Simulation summary

1. a-HfLaAlOxNy (Hf:La:Al = 71:23:6, O:N = 64:36): r2SCAN+rVV10 (remark: a learned potential made the glass; this method failed its lab check; its conductivities tend to be low) thermal conductivity at room temperature from Allen-Feldman theory 0.749 W/m-K, thermal diffusivity at room temperature 0.326 mm²/s
2. a-Si0.5La0.25Zr0.25O1.875: r2SCAN+rVV10 (remark: a learned potential made the glass; this method failed its lab check; its conductivities tend to be low) thermal conductivity at room temperature from Allen-Feldman theory 0.693 W/m-K, thermal diffusivity at room temperature 0.335 mm²/s
3. amorphous Zr54Hf38Ba8 oxynitride with 25% N: r2SCAN+rVV10 (remark: a learned potential made the glass; this method failed its lab check; its conductivities tend to be low) thermal conductivity at room temperature from Allen-Feldman theory 0.807 W/m-K, thermal diffusivity at room temperature 0.341 mm²/s
4. amorphous In75Sn25 oxide: r2SCAN+rVV10 (remark: a learned potential made the glass; this method failed its lab check; its conductivities tend to be low) thermal conductivity at room temperature from Allen-Feldman theory 0.782 W/m-K, thermal diffusivity at room temperature 0.317 mm²/s
5. amorphous As33Ge32Se35: r2SCAN+rVV10 (remark: a learned potential made the glass; this method failed its lab check; its conductivities tend to be low) thermal conductivity at room temperature from Allen-Feldman theory 0.183 W/m-K, thermal diffusivity at room temperature 0.125 mm²/s
6. a-Si0.65Al0.13Y0.13B0.09O1.825: r2SCAN+rVV10 (remark: a learned potential made the glass; this method failed its lab check; its conductivities tend to be low) thermal conductivity at room temperature from Allen-Feldman theory 0.815 W/m-K, thermal diffusivity at room temperature 0.445 mm²/s
7. a-La0.76Sc0.24O1.5: r2SCAN+rVV10 (remark: a learned potential made the glass; this method failed its lab check; its conductivities tend to be low) thermal conductivity at room temperature from Allen-Feldman theory 0.784 W/m-K, thermal diffusivity at room temperature 0.358 mm²/s
8. amorphous Ti46Ge33Ta21 oxide: r2SCAN+rVV10 (remark: a learned potential made the glass; this method failed its lab check; its conductivities tend to be low) thermal conductivity at room temperature from Allen-Feldman theory 0.767 W/m-K, thermal diffusivity at room temperature 0.345 mm²/s
9. a-SiO2–Na2O (81.5 mol% SiO2, 18.5 mol% Na2O): r2SCAN+rVV10 (remark: a learned potential made the glass; this method failed its lab check; its conductivities tend to be low) thermal conductivity at room temperature from Allen-Feldman theory 0.815 W/m-K, thermal diffusivity at room temperature 0.441 mm²/s
10. a-B0.05C0.95 (density 3.021 g/cm³): r2SCAN+rVV10 (remark: a learned potential made the glass; this method failed its lab check; its conductivities tend to be low) thermal conductivity at room temperature from Allen-Feldman theory 2.24 W/m-K, thermal diffusivity at room temperature 1.09 mm²/s
11. a-H-Si-B-C (37 at.% Si, 18 at.% B and 5 at.% C, balance H, density 1.777 g/cm³): r2SCAN+rVV10 (remark: a learned potential made the glass; the alloy has partly unmixed; this method failed its lab check; its conductivities tend to be low) thermal conductivity at room temperature from Allen-Feldman theory 0.441 W/m-K, thermal diffusivity at room temperature 0.247 mm²/s
12. amorphous As26In17Se57: r2SCAN+rVV10 (remark: a learned potential made the glass; this method failed its lab check; its conductivities tend to be low) thermal conductivity at room temperature from Allen-Feldman theory 0.174 W/m-K, thermal diffusivity at room temperature 0.123 mm²/s
13. a-Sb0.3Te0.38Se0.32: r2SCAN+rVV10 (remark: a learned potential made the glass; this method failed its lab check; its conductivities tend to be low) thermal conductivity at room temperature from Allen-Feldman theory 0.157 W/m-K, thermal diffusivity at room temperature 0.129 mm²/s
14. amorphous Hf52Si32La16 oxynitride with 20% N: r2SCAN+rVV10 (remark: a learned potential made the glass; this method failed its lab check; its conductivities tend to be low) thermal conductivity at room temperature from Allen-Feldman theory 0.664 W/m-K, thermal diffusivity at room temperature 0.301 mm²/s
15. a-Zr0.81Ta0.19O2.095: r2SCAN+rVV10 (remark: a learned potential made the glass; this method failed its lab check; its conductivities tend to be low) thermal conductivity at room temperature from Allen-Feldman theory 0.992 W/m-K, thermal diffusivity at room temperature 0.391 mm²/s
16. a-Al0.55Sc0.35Si0.1O1.55: r2SCAN+rVV10 (remark: a learned potential made the glass; this method failed its lab check; its conductivities tend to be low) thermal conductivity at room temperature from Allen-Feldman theory 1.25 W/m-K, thermal diffusivity at room temperature 0.527 mm²/s
17. a-Zr0.61Al0.39O1.805: r2SCAN+rVV10 (remark: a learned potential made the glass; this method failed its lab check; its conductivities tend to be low) thermal conductivity at room temperature from Allen-Feldman theory 1.09 W/m-K, thermal diffusivity at room temperature 0.433 mm²/s